Sr5Bi2O2 (P4/mmm) by Meep, on r²SCAN with the gap of HSE06 => polarization extinction ratio (PER) of the wire grid at 193 nm 12.4 dB, wire-grid polarizer transmittance at 193 nm 24 %
lithium copper telluride Li<sub>4</sub>Cu<sub>2</sub>Te<sub>3</sub> (P-3m1) by Meep, on r²SCAN+D4 with the gap of HSE06 => polarization extinction ratio (PER) of the wire grid at 193 nm 29.7 dB, wire-grid polarizer transmittance at 193 nm 28 %